First-principles data

[PBEsol] LaEu2Al6Ge6 (lanthanum europium aluminum germanide) (P-31m) (remark: another spin order may be lower): total magnetic moment = 13.92 μB per formula unit
[PBE+U] intermetallic Eu5Pt2Ga3 (Cmcm) (remark: another spin order may be lower): total magnetic moment = 36.41 μB per formula unit
[r2SCAN] intermetallic Y3Th (P63/mmc) (remark: the magnetic order is undecided): total magnetic moment = 1.11 μB per formula unit
[rVV10] InMoOCl4 (C2) (remark: another spin order may be lower): total magnetic moment = 1.00 μB per formula unit
[RPBE] LiYbW2O8 (lithium ytterbium tungsten oxide) (P2/c): total magnetic moment = 1.00 μB per formula unit
[r2SCAN+U] SnVO2 (tin vanadium oxide) (C2/m) (remark: the magnetic order is undecided): total magnetic moment = 0.00 μB per formula unit
[r2SCAN] PaNiBN (P4/nmm): total magnetic moment = 0.00 μB per formula unit
[optB88-vdW] Co4Ti3Mn (Im-3m): total magnetic moment = 6.10 μB per formula unit
[r2SCAN+U] Cs2MnVF6 (cesium manganese vanadium fluoride) (P4/mmm): total magnetic moment = 0.00 μB per formula unit
[r2SCAN] Y4Hf5N10 (C2/m): total magnetic moment = 0.00 μB per formula unit
[PBE] chalcopyrite GaAgTe2: total magnetic moment = 0.00 μB per formula unit
[r2SCAN] KV2Cl6 (P-31m) (remark: another spin order may be lower): total magnetic moment = 5.00 μB per formula unit